Formula & Symmetry & Functional & Result \\
\hline
Nb$_3$Mo$_3$IrAl & R3 & LDA & volume of the unit cell (hexagonal axes, 24 atoms) 377.6 Å³; volume per atom 15.73 Å³ \\
RbUOSe$_2$ & P2$_1$/m & r2SCAN+rVV10 & unit cell volume (10 atoms) 287.9 Å³ \\
Cu3Au-type Pd$_3$Pb & - & PBE0 & unit cell volume 67.20 Å³; number of atoms in the cell 4 \\
Mn$_2$Zn & I4/mmm & r2SCAN & unit cell volume (6 atoms) 85.56 Å³ \\
WAlS$_3$O & P$\bar{1}$ & PBEsol & volume of the conventional unit cell 207.5 Å³; number of atoms in the cell 12 \\
CaSc$_2$Se$_4$ & Pnma & r2SCAN+rVV10 & volume of the conventional unit cell 658.3 Å³; number of atoms in the cell 28 \\
D022 VAl3 & I4/mmm & PBEsol & unit cell volume (8 atoms) 115.2 Å³ \\
Cr2MoO9 & P-3m1 & PBE & unit cell volume (Z = 1) 149.6 Å³ \\
Si3Ge5 & P3m1 & PET-OMat-S (machine-learned potential) & cell volume V 179.3 Å³; number of atoms in the cell 8 \\
LiTi$_3$N$_4$ & C2/m & r2SCAN & unit cell volume 148.6 Å³; number of formula units Z 2 \\
FeCo$_3$Ni$_3$ & I4mm & r2SCAN & unit-cell volume (Z = 2) 151.2 Å³ \\
CoNi$_3$Ge$_2$ & P$\bar{3}$m1 & r2SCAN & unit cell volume (6 atoms) 69.42 Å³; volume per atom 11.57 Å³ \\